## AlBa2Ge2 (space group No. 72)
r2SCAN results
remark: metallic, and in good metals electrons carry most of the heat
bulk-to-shear modulus ratio: 1.96
longitudinal speed of sound: 3.53 km/s
S-wave velocity VS: 1.94 km/s
mean sound velocity vm: 2.17 km/s
Debye temperature: 203 K
minimum lattice thermal conductivity: 0.41 W m⁻¹ K⁻¹

## SnLaF5 (space group No. 15)
r²SCAN shifted to the HSE06 gap results
refractive index nb at 589 nm: 1.54
refractive index n along [100] at λ = 589 nm: 1.59
n(589 nm, E ⊥ ab): 1.60

## palladium sulfate (PdSO4) (space group No. 15), electrons in the conduction band
HSE06+SOC results
Seebeck coefficient (1e+18 cm⁻³ doping, 300 K): -647 μV K⁻¹
Seebeck coefficient (1e+19 cm⁻³ doping, 300 K): -449 μV K⁻¹
Seebeck coefficient (1e+20 cm⁻³ doping, 300 K): -255 μV K⁻¹
Seebeck coefficient (1e+21 cm⁻³ doping, 300 K): -92 μV K⁻¹

## plutonyl sulfate (PuO2(SO4)) (space group No. 14)
r2SCAN results
E above hull: 0.0 meV per atom
atomization energy per atom: 5.01 eV per atom
theoretical density: 4.73 g/cc
spin-orbit-corrected formation energy per atom: -2.135 eV per atom

## RbCrP2Se7 (space group C2)
r²SCAN+rVV10 results
hole mass mh at 2 degrees from [101]: 0.99 m0
hole mass mh at 19 degrees from [10−1]: 7.9 m0
hole mass along the b-axis: 47 m0

## Ga2Sr3Ba2 (space group No. 12)
r2SCAN results
K0: 15 GPa

## InIrGe (space group No. 129)
r2SCAN results
shear modulus μ: 24.6 GPa
Young's modulus: 69.7 GPa
lateral contraction ratio ν: 0.41
theoretical density: 11 g/cc
bulk modulus −V(∂P/∂V): 136 GPa
AU: 0.10

## Hf2AuC (space group R3m)
PBEsol results
density of states within about 0.2 eV of the Fermi energy: 0.881 states/eV per atom
mean magnitude of the group velocity on the Fermi surface: 2.949 10⁵ m/s
polarization-averaged intraband plasma energy: 4.574 eV
ωp (basal plane): 5.204 eV
free-carrier plasma energy in the c direction: 2.935 eV
⟨ρλ⟩ (orientational average): 9.361 10⁻¹⁶ Ω m²

## Ca2Au4AgGa3 (space group P-4m2)
LDA results
density of states within about 0.4 eV of the Fermi energy: 0.410 states/eV per atom

## PaGeO4Cl (space group No. 12)
HSE06 results
theoretical smallest direct band-gap energy Eg,dir: 4.16 eV
theoretical fundamental gap including spin–orbit effects: 4.07 eV
theoretical minimum direct band gap with spin-orbit coupling: 4.07 eV

## In3AuIr2Y3 (space group No. 189)
r2SCAN results
reflectance at a wavelength of 450 nm: 51 %
reflectance at a wavelength of 550 nm: 51 %
reflectance at a wavelength of 633 nm: 50 %
reflectance at a wavelength of 650 nm: 51 %

## half-Heusler YPtSb(110) covered by cubic Ca(110)
r²SCAN+rVV10 results
remark: this method failed a lab check: work of separation
separation work: 1.63 J/m^2

## P-3m1 MgO2H2(0001) on P-3m1 SnS2(0001)
r²SCAN+rVV10 with HSE06 band edges results
valence band step from SnS2 to MgO2H2: 1.15 eV
conduction band step from SnS2 to MgO2H2: 5.41 eV

## SnGa3Pt2Ca2 (space group No. 8)
r2SCAN results
n(Sn 5s) per atom summed over filled states: 1.4
centre of gravity of the occupied Sn 5s states with respect to the Fermi energy: -7.65 eV
n(Sn 5p) per atom summed over filled states: 3.0
centre of gravity of the occupied Sn 5p states with respect to the Fermi energy: -3.19 eV

## Tl2PbThSe4 (space group P2/m)
r²SCAN+rVV10 results
mean atomic volume: 31 Å³ per atom

## GaAu6Ag (space group No. 123)
r2SCAN results
theoretical energy band gap: 0.0 eV

## SnScRbCl6 (space group No. 149)
r²SCAN+rVV10 results
effective mass of holes in the a–b plane: 8.6 m0
hole mass parallel to the c-axis: 13 m0

## ordered Mg0.5Cd0.5Se (space group No. 160), nitrogen substitutional on selenium (N_Se), site at 0 0 0.37, multiplicity 3, Wyckoff letter a
HSE06 results
remark: further charges may be stable
E(+/3+) - E_VBM: 0.09 eV
E_CBM - E(+/3+): 2.22 eV
E(0/+) - E_VBM: 0.23 eV
E_CBM - E(0/+): 2.08 eV
E(-/0) - E_VBM: 0.40 eV
E_CBM - E(-/0): 1.91 eV

## SrBaGeS4 (space group No. 11)
r2SCAN results
r²SCAN bandgap excluding SOC: 2.94 eV

## ordered W0.5Mo0.5Cr2 (space group No. 216)
r2SCAN results
interband ε2 at 3 eV: 26
interband ε2 at 5 eV: 14

## Ca2Rb3H4F3 (space group No. 71)
r2SCAN results
NN Ca–F separation: 2.23 Å
NN Ca–H separation: 2.23 Å
NN Rb–H separation: 2.90 Å
NN Rb–F separation: 3.11 Å

## MnCu2K2Cl6 (space group No. 12)
r²SCAN+U+rVV10 results
E above hull: 50 meV per atom
theoretical density: 2.95 g/cc

## MnSr2Ge2O7 melilite, (101) surface, outermost layer O (out of GeO2), subsurface Sr, O, GeO (out of GeO2) and O
r²SCAN+U results
γ_surf: 0.8 J/m^2

## TaMnS4 (space group No. 12)
r²SCAN+rVV10 results
logarithmic volume derivative of the magnetic moment: 0.31
bulk modulus −V(∂P/∂V): 31.4 GPa